Computed values

When NiMg$_{30}$SrO$_{32}$ in P4/mmm, #123 is calculated with r²SCAN+U, the net magnetic moment is 0.00 μB per formula unit.
When Ti5VBe2B10 in Amm2 is calculated with r2SCAN, the net magnetic moment is 0.00 μB per formula unit.
We ran r2SCAN on BeCaSiO$_{4}$ in P2$_{1}$/c, #14 and found that its net magnetic moment is 0.00 μB per formula unit.
We ran LDA on Zr4MnPdP2 in Pm (remark: another spin order may be lower) and found that its net magnetic moment is 1.24 μB per formula unit.
When Pt$_{3}$FeTi in C2/c, #15 is calculated with r2SCAN, the net magnetic moment is 3.34 μB per formula unit.
When Er$_{4}$Ba$_{3}$O$_{9}$ in R3, #146 is calculated with PBE (remark: 4f moments left out), the net magnetic moment is 0.00 μB per formula unit.
We ran MN12-SX on MnMgF$_{6}$ in P312, #149 (remark: another spin order may be lower) and found that its net magnetic moment is 3.00 μB per formula unit.
We ran LDA on GaFe$_{3}$Zr$_{2}$ in P6$_{3}$/mmc, #194 (remark: other calculations of this phase find no net moment) and found that its net magnetic moment is 3.36 μB per formula unit.
We ran LDA on Sc$_{5}$S$_{2}$ in C2/c, #15 and found that its net magnetic moment is 0.00 μB per formula unit.
When ZrNi$_{3}$O$_{5}$ in Pc, #7 is calculated with r²SCAN+U, the net magnetic moment is 0.00 μB per formula unit.
We ran PBE on Bi$_{6}$VP$_{4}$ in P6$_{3}$mc, #186 and found that its net magnetic moment is 0.00 μB per formula unit.
We ran HSE06 on MnGa4 in Im-3m and found that its net magnetic moment is 0.00 μB per formula unit.
We ran r2SCAN on Sc3Al2N2 in I4/mmm (remark: the magnetic order is undecided) and found that its net magnetic moment is 0.00 μB per formula unit.
When GaAuTi$_{6}$ in Pm-3, #200 is calculated with r2SCAN, the net magnetic moment is 0.00 μB per formula unit.
When W$_{2}$CoYO$_{8}$ in P2, #3 is calculated with r²SCAN+U (remark: the magnetic order is undecided), the net magnetic moment is 0.00 μB per formula unit.
We ran PBE on SnIr$_{2}$Hf$_{2}$ in P3m1, #156 and found that its net magnetic moment is 0.00 μB per formula unit.